DFT results

We ran r²SCAN+rVV10 on a self-trapped electron in Ga4Sb3As [P-43m] (remark: no self-trapped carrier was found) and found that its trapping energy is 0.00 eV. We ran r2SCAN meta-GGA on ScNi4Zn8 [I4/mmm] and found that its permittivity at 633 nm (ε1) is 0.23 and its permittivity at 633 nm (ε2) is 17. When tetragonal KBaUS4 [I4mm] is calculated with HSE06 hybrid DFT, the computed least direct gap is 2.12 eV. We ran HSE06 hybrid DFT on a complex of substitutional La on the Zr site and substitutional Sr on the Hf site in HfZrO4 (HZO) [Pc] (an ordered alloy) (remark: the host may rearrange around La_Zr–Sr_Hf(+2); the host may rearrange around La_Zr(+2); the host may rearrange around Sr_Hf(+2)) and found that its binding energy (positive if they attract) (Fermi level at the host's own trapped hole's level) is -0.14 eV. When rhombohedral Sr2AgN [R-3m] is calculated with r2SCAN meta-GGA, the r2SCAN gap without the coupling is 0.30 eV. When tetragonal strontium molybdate (001) contacted by tetragonal Hf5Te4(110) is calculated with r²SCAN+rVV10 with HSE06 band edges (remark: this method failed a lab check: a barrier's change between two metals on one substrate), the electron barrier is 0.55 eV and the hole barrier is 4.63 eV. When the neutral Si vacancy (6-fold site) in hexagonal Co6ZrSi4 [P-6m2] (33-atom cell) is calculated with r2SCAN meta-GGA (remark: doubtful), the mean outward shift of the defect site's first shell of neighbours is -0.086 Å and the largest shift of a host atom is 0.164 Å. We ran r2SCAN meta-GGA on tetragonal LaScTiIr2 [I-4m2] and found that its quadrupole coupling size (Sc) is 15.6 MHz, its highest NQR line (Sc) is 3.34 MHz, its field gradient Vzz (Ti) is 1.91 ×10²¹ V/m², its field gradient's asymmetry (Ti) is 0.00, its quadrupole coupling size (Ti) is 11.4 MHz and its highest NQR line (Ti) is 2.44 MHz. When substitutional Li on the Zn site in tetragonal MgCdZn2Te4 [I-42m] is calculated with HSE06 hybrid DFT, the transition level above valence band (0/-1) is 0.07 eV and the transition level below conduction band (0/-1) is 2.17 eV. When tetragonal TaAuAl [P4/nmm] is calculated with r2SCAN meta-GGA, the colour CIELAB (L*) is 80, the colour CIELAB (a*) is -6, the colour CIELAB (b*) is 7 and the colour CIELAB (C*) is 9. We ran HSE06 hybrid DFT on tetragonal BaLu2As2 [I4/mmm] (remark: without LO-TO splitting) and found that its top optical phonon is 176 cm⁻¹. We ran r2SCAN meta-GGA on monoclinic Ag2Mg2TeO6 [C2/m] (remark: without LO-TO splitting) and found that its top optical phonon is 685 cm⁻¹. We ran r2SCAN meta-GGA on Al2CO [P-4m2] and found that its shear modulus is 104 GPa, its Young's modulus is 257 GPa, its Poisson ratio is 0.24, its density is 3.07 g/cm³, its hydrostatic bulk modulus is 159 GPa and its universal anisotropy index is 1.3. Experimentally, Al2CO (wurtzite, P63mc) has a density of 3.09 g/cm³ (X-ray density). We ran r²SCAN+rVV10 shifted to the HSE06 gap on trigonal KCaPuBr6 [P-31c] and found that its refractive index at 589 nm (across c) is 1.70 and its refractive index at 589 nm (along c) is 1.68. When sulvanite-type Cu3VTe4 [P-43m] is calculated with strained cells' levels (r²SCAN, without spin-orbit coupling), the holes' deformation potential is 1.1 eV. When BiMnIn2S6 [P21/m] is calculated with r²SCAN+rVV10, the net moment is 0.00 μB per atom. When monoclinic (N2H5)(BF4) [C2/c] is calculated with r²SCAN+rVV10, the nearest neighbours (N–H) is 1.02 Å and the nearest neighbours (B–F) is 1.40 Å. We ran r2SCAN meta-GGA on the (111) face of cubic Sc6Al2N [Fm-3m] and found that its adsorption energy of whole H2 in r2SCAN is -0.16 eV. We ran DFT (PBEsol) on trigonal RuCoPbO6 [P312] (-0.75% uniaxial strain along [0001]) and found that its volume is 12.0 Å³ per atom. We ran r2SCAN meta-GGA on trigonal LaAgMo2O8 (silver lanthanum molybdate) [P-3m1] and found that its mean Bader basin volume (Ag) is 19.1 Å³, its mean Bader basin volume (La) is 19.9 Å³, its mean Bader basin volume (Mo) is 11.2 Å³ and its mean Bader basin volume (O) is 18.0 Å³. When rhombohedral Li3CuF6 [R3] is calculated with MVS (remark: doubtful: the cells may be in different spin or electronic states, so their differences needn't come from the stated change), the net moment is 0.20 μB per atom. When substitutional Co on the Au site in A15 Ti3Au (25% Co) is calculated with vdW-DF-cx, the density of states within about 0.4 eV of the Fermi level is 1.234 states/eV per atom. We ran DFT-LDA on the neutral Se vacancy in monoclinic RbFeSe2 [C2/c] (32-atom cell) and found that its net spin moment of the cell is 0.002 μB and its largest spin moment on one atom is 3.212 μB. We ran r²SCAN+rVV10 on monoclinic Rb2PrTmS4 [P2/m] (remark: 4f levels left out) and found that its energy above hull is 14 meV/atom and its density is 4.54 g/cm³. When orthorhombic WRh2 [Pnma] is calculated with r2SCAN meta-GGA, the plasma frequency is 3.57 eV, the rms Fermi velocity is 3.64 ×10⁵ m/s, the resistivity times mean free path is 16.6 ×10⁻¹⁶ Ω m², the lowest plasma frequency is 3.28 eV, the highest plasma frequency is 4.11 eV and the resistivity times mean free path along best axis is 13.2 ×10⁻¹⁶ Ω m². When SrRh4P3 [P4/mmm] is calculated with r2SCAN meta-GGA, the elastic constant (C11) is 268 GPa, the elastic constant (C12) is 139 GPa, the elastic constant (C13) is 68.8 GPa, the elastic constant (C33) is 132 GPa, the elastic constant (C44) is 42.2 GPa and the elastic constant (C66) is 142 GPa. We ran r2SCAN meta-GGA on RhSb on InAlAs2(001) and found that its interface energy is 0.86 J/m². When holes in CsTeF5 [Pnma] is calculated with HSE06 with spin–orbit coupling (remark: The holes are so heavy that they may hop rather than move in bands, which the calculation assumes), the Seebeck coefficient at 600 K (doping 1e+18 per cm³) is 816 μV/K, the Seebeck coefficient at 600 K (doping 1e+19 per cm³) is 618 μV/K, the Seebeck coefficient at 600 K (doping 1e+20 per cm³) is 419 μV/K and the Seebeck coefficient at 600 K (doping 1e+21 per cm³) is 219 μV/K. We ran HSE06 hybrid DFT on Cs2AsTe3 [P21/c] and found that its computed band gap is 1.42 eV. When B1 cerium nitride is calculated with r2SCAN meta-GGA, the nearest neighbours (Ce–N) is 2.54 Å. We ran PET-MAD-S 1.6 (machine-learned potential) on tetragonal Ba5AuAg4 [P4/mmm] and found that its volume is 32.9 Å³ per atom. When triclinic CuC2NH2Br [P-1] is calculated with r²SCAN+rVV10, the electron mass (at 15° from b) is 1.3 m_e, the electron mass (at 11° from a) is 6.1 m_e and the electron mass (at 5° from the normal to the ab plane) is 32 m_e.